Computed values

When LiYCr2O8 (I-4m2, tetragonal) is calculated with r2SCAN meta-GGA, the mean atoms-in-molecules (AIM) charge on Li is 0.94 e, the mean atoms-in-molecules (AIM) charge on Y is 2.32 e, the mean atoms-in-molecules (AIM) charge on Cr is 2.20 e and the mean atoms-in-molecules (AIM) charge on O is -0.96 e.
We ran r²SCAN+rVV10 on Rb2Ag2SrBr6 (C2/m) and found that its mean atoms-in-molecules (AIM) charge on Rb is 0.86 e, its mean atoms-in-molecules (AIM) charge on Ag is 0.47 e, its mean atoms-in-molecules (AIM) charge on Sr is 1.58 e and its mean atoms-in-molecules (AIM) charge on Br is -0.71 e.
When CaSc2SiN4 (Cmcm, orthorhombic) is calculated with r2SCAN meta-GGA, the mean atoms-in-molecules (AIM) charge on Ca is 1.51 e, the mean atoms-in-molecules (AIM) charge on Sc is 1.91 e, the mean atoms-in-molecules (AIM) charge on Si is 3.10 e and the mean atoms-in-molecules (AIM) charge on N is -2.10 e.
When GaAlSe2 (I4/mcm, tetragonal) is calculated with r2SCAN meta-GGA, the mean atoms-in-molecules (AIM) charge on Ga is 0.57 e, the mean atoms-in-molecules (AIM) charge on Al is 2.22 e and the mean atoms-in-molecules (AIM) charge on Se is -1.40 e.
We ran r2SCAN meta-GGA on BiAlOsO6 (P312, trigonal) and found that its mean atoms-in-molecules (AIM) charge on Bi is 2.12 e, its mean atoms-in-molecules (AIM) charge on Al is 2.59 e, its mean atoms-in-molecules (AIM) charge on Os is 2.53 e and its mean atoms-in-molecules (AIM) charge on O is -1.21 e.
We ran r2SCAN meta-GGA on YRuIn (P21/m, monoclinic) and found that its mean atoms-in-molecules (AIM) charge on Y is 1.60 e, its mean atoms-in-molecules (AIM) charge on Ru is -1.52 e and its mean atoms-in-molecules (AIM) charge on In is -0.09 e.
When YMn5Al7 (Cm) is calculated with r2SCAN meta-GGA, the mean atoms-in-molecules (AIM) charge on Y is 1.59 e, the mean atoms-in-molecules (AIM) charge on Mn is -0.73 e and the mean atoms-in-molecules (AIM) charge on Al is 0.29 e.
When C38H32As2 (C2, monoclinic) is calculated with r²SCAN+rVV10, the mean atoms-in-molecules (AIM) charge on C is -0.09 e, the mean atoms-in-molecules (AIM) charge on H is 0.04 e and the mean atoms-in-molecules (AIM) charge on As is 0.93 e.
We ran r²SCAN+rVV10 on Sr4BiNTe (I4mm, tetragonal) and found that its mean atoms-in-molecules (AIM) charge on Sr is 1.39 e, its mean atoms-in-molecules (AIM) charge on Bi is -2.02 e, its mean atoms-in-molecules (AIM) charge on N is -2.01 e and its mean atoms-in-molecules (AIM) charge on Te is -1.54 e.
When ScPd5Ga2 (I4/mmm, tetragonal) is calculated with r2SCAN meta-GGA, the mean atoms-in-molecules (AIM) charge on Sc is 1.67 e, the mean atoms-in-molecules (AIM) charge on Pd is -0.58 e and the mean atoms-in-molecules (AIM) charge on Ga is 0.61 e.
We ran r2SCAN meta-GGA on Sc6PtP2S3 (C2/m, monoclinic) and found that its mean atoms-in-molecules (AIM) charge on Sc is 1.68 e, its mean atoms-in-molecules (AIM) charge on Pt is -1.88 e, its mean atoms-in-molecules (AIM) charge on P is -1.84 e and its mean atoms-in-molecules (AIM) charge on S is -1.51 e.
When ScMgAu2Zn2 (P-3m1) is calculated with r2SCAN meta-GGA, the mean atoms-in-molecules (AIM) charge on Sc is 1.62 e, the mean atoms-in-molecules (AIM) charge on Mg is 1.59 e, the mean atoms-in-molecules (AIM) charge on Au is -1.61 e and the mean atoms-in-molecules (AIM) charge on Zn is 0.00 e.